Computed values

At the r2SCAN+rVV10 shifted to the HSE06 gap level, Sb$_2$O$_2$(CO$_3$) in Cm shows a direct absorption onset at α = 1 μm⁻¹ of 3.93 eV, a calculated energy difference ΔE (absorption onset minus band gap) of 0.32 eV, a direct absorption onset at α = 10 μm⁻¹ of 4.67 eV, a direct absorption coefficient at 589 nm of 0.00 per μm and a maximum theoretical PV efficiency for a 0.5-micrometer-thick absorber (direct absorption only) of 0.1 %.

At the r2SCAN+rVV10 level, Y$_2$SbO$_5$ in P$\bar{1}$ shows a formation energy of -3.0 eV per atom.

At the r2SCAN+rVV10 level, Sb4O2S3 in P-1 shows a Bader volume averaged over Sb sites of 24.8 Å³, a Bader volume averaged over O sites of 14.4 Å³ and a Bader volume averaged over S sites of 29.0 Å³.

At the HSE06+D3 level, a sheet of BiAs3S6 in P21/m (1 layer) (remark: doubtful: the k-mesh, or the interpolation on it, may be too coarse) shows a cleaving energy of 0.4 J m⁻².

According to r2SCAN meta-GGA, CaB5O7F3 in Cmc21 has a mean phonon frequency ⟨ω⟩ for Ca atoms of 197 cm^-1, a mean phonon frequency ⟨ω⟩ for B atoms of 902 cm^-1, a mean phonon frequency ⟨ω⟩ for O atoms of 605 cm^-1 and a mean phonon frequency ⟨ω⟩ for F atoms of 353 cm^-1.

At the r2SCAN+rVV10 level, CsCeZnTe$_3$ in Cmcm shows a largest sphere-integrated spin magnetisation of 1.05 μB.

According to MACE-MPA-0 (machine-learned potential), ScZn$_3$InO$_6$ in R3m (pressurized to 8 GPa) has a volume per atom of 12 Å³ per atom.

At the r2SCAN meta-GGA level, MnRh$_2$Zn in Fm$\bar{3}$m shows a net magnetization of 0.0 Bohr magnetons per atom.

At the r2SCAN meta-GGA level, Hf$_2$Nb$_2$Ru in I4/mmm shows a perceptual lightness L* of 79, a redness (a*) of 0.00, a yellowness (b*) of 0.00 and a colour coordinate C* (CIELAB) of 0.00.

According to r2SCAN meta-GGA, TaNbPd in P4/nmm has a modulus of rigidity of 64.0 GPa, a Young's modulus of elasticity of 173 GPa, a Poisson ratio (ν) of 0.36, a density ρ of 12.4 g/cm³, an incompressibility K of 201 GPa and a universal anisotropic index of 0.17.

According to r2SCAN meta-GGA, MgRuRhSb in F$\bar{4}$3m has a DOS at the Fermi level (SOC included) of 0.41 per eV per atom.

At the r2SCAN+rVV10 level, C$_4$H$_{14}$Li$_2$O$_{12}$P$_4$ in C2/c (remark: has imaginary modes) shows a frequency of the most unstable phonon mode of -567 cm^-1, a phonon cutoff frequency of 3415 cm^-1 and a highest long-wavelength LO phonon frequency ω$_{LO}$ of 3414 cm^-1.

According to r2SCAN with HSE06 band edges, a S self-interstitial (S$_\text{i}$) in copper silver sulfide in Cmcm (remark: further charges may be stable) has a (0/2−) charge transition level above the VBM of 0.77 eV and a (0/2−) charge transition level below the CBM of 0.26 eV.

At the r2SCAN meta-GGA level, Y11Nb3O24 in P1 (remark: signs depend on the cell's orientation) shows a piezoelectric polarisation per unit strain, e$_{31}$ of 0.42 C m⁻², a piezoelectric polarisation per unit strain, e$_{32}$ of 0.04 C m⁻², a piezoelectric polarisation per unit strain, e$_{33}$ of 0.47 C m⁻², a piezoelectric polarisation per unit strain, e$_{34}$ of 0.81 C m⁻², a piezoelectric polarisation per unit strain, e$_{35}$ of 0.01 C m⁻² and a piezoelectric polarisation per unit strain, e$_{36}$ of -0.30 C m⁻².

At the mBEEF level, Ba2FeF6 in I4/mmm shows a net magnetization of 0.4 Bohr magnetons per atom.

According to r2SCAN meta-GGA, a neutral Ca vacancy (VCa) in Ca$_3$NbN$_3$ in Cmcm (4c site (0, 0.11, 0.25), under Ca-rich conditions) has an E$_{form}$ of 3.5 eV.

At the r2SCAN+U level, Sr$_2$NpVO$_6$ in P2$_1$/c shows a formation energy relative to the convex hull of 66 meV atom⁻¹ and a density ρ of 6.82 g/cm³.

According to r2SCAN meta-GGA, Pb$_7$Cl$_2$F$_{12}$ in P$\bar{6}$ has a CBM effective mass of 1.70 m0.

According to r2SCAN meta-GGA, Ba$_2$In$_7$Ge in P$\bar{4}$m2 has a number of electrons in occupied 4s states per Ge atom of 1.6, an occupied Ge 4s band centre relative to E$_F$ of -7.95 eV, a number of electrons in occupied 4p states per Ge atom of 2.8 and an occupied Ge 4p band centre relative to E$_F$ of -2.71 eV.

At the r2SCAN meta-GGA level, monoclinic BaCuIrO6 in C2 shows an a-axis hole effective mass of 13 m0, a m*$_h$,b of 26 m0 and a m$_h$* (⊥ ab plane) of 28 m0.

According to r2SCAN+rVV10, Ca$_2$GeTe$_3$ in Immm has an electron mass parallel to the b-axis of 0.047 m0, an a-axis electron effective mass of 1.7 m0 and an electron mass parallel to the c-axis of 23 m0.

According to r2SCAN meta-GGA, Zr$_4$N$_3$ in I4/mmm has a formation energy of -1.7 eV per atom.

According to r2SCAN meta-GGA, Mg$_4$PtAu$_2$ in R$\bar{3}$m has an intensity reflection coefficient at 450 nm of 67 %, an intensity reflection coefficient at 550 nm of 66 %, an intensity reflection coefficient at 633 nm of 67 % and an intensity reflection coefficient at 650 nm of 68 %.

At the r2SCAN meta-GGA level, Zn$_4$B$_6$O$_{13}$ in I$\bar{4}$3m shows a formation energy of -2.3 eV per atom.